Computed values

Calculations on Mn2CaO8 [#164] with r²SCAN+D3(BJ) yield a lowest Γ-point phonon frequency excluding acoustic modes (imaginary reported as negative) of 54.58 cm-1.
Calculations on Sc2TiZn [P4/mmm] with PET-MAD-S 1.6 (machine-learned potential) yield a lowest Γ-point phonon frequency excluding acoustic modes (imaginary reported as negative) of 146.9 cm-1.
With DFT-PBEsol, we obtain for Cd3SSeTe [#44] a lowest Γ-point phonon frequency excluding acoustic modes (imaginary reported as negative) of 34.15 cm-1, a lattice thermal conductivity (κxx + κyy + κzz)/3 at 300 K of 4.316 W/m·K and a mean phonon thermal conductivity κph at 300 K, excluding phonon-isotope scattering of 4.383 W/m·K.
Calculations on NiRu2Mo3 [#187] with DFT-r2SCAN yield a lowest Γ-point phonon frequency excluding acoustic modes (imaginary reported as negative) of 65.63 cm-1.
Calculations on MgAu2SiS4 [#31] with PET-MAD-S 1.6 (machine-learned potential) yield a lowest Γ-point phonon frequency excluding acoustic modes (imaginary reported as negative) of 33.48 cm-1.
Calculations on Ca4PCl5 [#12] (-1% uniaxial strain along [100]) with DFT-r2SCAN yield a lowest Γ-point phonon frequency excluding acoustic modes (imaginary reported as negative) of 59.73 cm-1, an average high-frequency dielectric constant of 3.321 and a long-wavelength index of refraction (isotropic average) of 1.822.
With DFT-HSE06, we obtain for InHCl [#139] (at 2 GPa) a lowest Γ-point phonon frequency excluding acoustic modes (imaginary reported as negative) of 32.09 cm-1.
Calculations on SnPb2MgS4 [#10] (-1.2% uniaxial strain along [100]) with DFT-r2SCAN yield a lowest Γ-point phonon frequency excluding acoustic modes (imaginary reported as negative) of 31.31 cm-1.
Calculations on ZnLiCsSe2 [#119] with DFT-r2SCAN yield a lowest Γ-point phonon frequency excluding acoustic modes (imaginary reported as negative) of 57.46 cm-1, an average high-frequency dielectric constant of 4.705, a long-wavelength index of refraction (isotropic average) of 2.169 and an optical birefringence (extraordinary minus ordinary) of -0.155.
With DFT-PBEsol, we obtain for ordered In0.5Al0.5S [#15] a lowest Γ-point phonon frequency excluding acoustic modes (imaginary reported as negative) of 25.60 cm-1.
Calculations on Ba3GeO5 [#215] with HSE12 yield a lowest Γ-point phonon frequency excluding acoustic modes (imaginary reported as negative) of 61.02 cm-1.
Calculations on NaSrHgBi [F-43m] with DFT-r2SCAN yield a lowest Γ-point phonon frequency excluding acoustic modes (imaginary reported as negative) of 45.14 cm-1.
With DFT-PBEsol, we obtain for Li2BeSiSe4 [I-4] a lowest Γ-point phonon frequency excluding acoustic modes (imaginary reported as negative) of 73.60 cm-1, an average high-frequency dielectric constant of 5.617, a long-wavelength index of refraction (isotropic average) of 2.370 and an optical birefringence (extraordinary minus ordinary) of 0.062.
With DFT-r2SCAN, we obtain for Lu2OSeF2 [#166] (+2% biaxial strain in the (11-20) plane, other dimensions held) a lowest Γ-point phonon frequency excluding acoustic modes (imaginary reported as negative) of 46.93 cm-1, an average high-frequency dielectric constant of 4.604 and a long-wavelength index of refraction (isotropic average) of 2.146.
With DFT-HSE06, we obtain for AuPtRhTi [#47] (on the lattice of ZrRhPtAu) a lowest Γ-point phonon frequency excluding acoustic modes (imaginary reported as negative) of -100.4 cm-1.
With DFT (LDA), we obtain for Ag3Pt [#221] (+2% biaxial strain in the (111) plane) a lowest Γ-point phonon frequency excluding acoustic modes (imaginary reported as negative) of 112.0 cm-1.
With DFT-PBEsol, we obtain for Fe3Se4 (triiron tetraselenide) [#227] (remark: not the ground state) a lowest Γ-point phonon frequency excluding acoustic modes (imaginary reported as negative) of -70.36 cm-1.
With PET-MAD-S 1.6 (machine-learned potential), we obtain for ZnSn2BeTe4 [#12] a lowest Γ-point phonon frequency excluding acoustic modes (imaginary reported as negative) of -102.2 cm-1.
With PET-MAD-S 1.6+D3(BJ) (machine-learned potential), we obtain for Mg2CdTe3 [Cmc21] a lowest Γ-point phonon frequency excluding acoustic modes (imaginary reported as negative) of 30.48 cm-1.
With DFT-r2SCAN, we obtain for GaAlTe3 [#9] (+2% biaxial strain in the (100) plane, other dimensions held) a lowest Γ-point phonon frequency excluding acoustic modes (imaginary reported as negative) of 36.39 cm-1.
Calculations on MoSiGe [P3212] (+0.75% biaxial strain in the (0001) plane) with DFT-HSE06 yield a lowest Γ-point phonon frequency excluding acoustic modes (imaginary reported as negative) of 155.7 cm-1.
With DFT-PBEsol, we obtain for Ir5Ta3 [#38] (at 3 GPa) a lowest Γ-point phonon frequency excluding acoustic modes (imaginary reported as negative) of 88.73 cm-1.
With DFT-r2SCAN, we obtain for ZnPd5 [#65] a lowest Γ-point phonon frequency excluding acoustic modes (imaginary reported as negative) of 114.8 cm-1.
Calculations on Mo2P3 [#187] (+2.25% biaxial strain in the (0001) plane, other dimensions held) with PET-MAD-S 1.6 (machine-learned potential) yield a lowest Γ-point phonon frequency excluding acoustic modes (imaginary reported as negative) of 145.1 cm-1.